We ran r²SCAN+rVV10 on tetragonal Fe4S5 (P4/n) and found that its maximum integrated spin magnetization within an atomic sphere is 3.07 Bohr magnetons and its relative energy of the lowest-lying non-altermagnetic spin structure (lowest altermagnet taken as zero) is -55 meV per magnetic atom. We ran r²SCAN on tetragonal La2FePdN (P4/mmm) and found that its maximum integrated spin magnetization within an atomic sphere is 2.15 Bohr magnetons.